Calculated properties

When Y4PS2 in C2/m is calculated with r2SCAN, the elastic modulus c11 is 139 GPa, the elastic modulus c12 is 40.1 GPa, the elastic modulus c13 is 50.6 GPa, the elastic modulus c22 is 144 GPa, the elastic modulus c23 is 48.9 GPa and the elastic modulus c33 is 126 GPa.